DFT results

crystal, space group, functional, volume of the conventional unit cell [Å³], number of atoms in the cell, volume per atom [Å³]
Sr₂ZrNbO₆, #225, MACE-MPA-0 (machine-learned potential), 566.0, 40, 14.15